Computed values

BaCoN$_{3}$ [Cmcm] / r2SCAN meta-GGA / mean spins with what they induce (Co) 1.71 μB
CaZrIrO$_{6}$ [P-31c] / r2SCAN meta-GGA / mean spins with what they induce (Ir) 2.87 μB
Cs$_{2}$TcI$_{5}$Cl [I4mm] / r2SCAN+rVV10 / mean spins with what they induce (Tc) 3 μB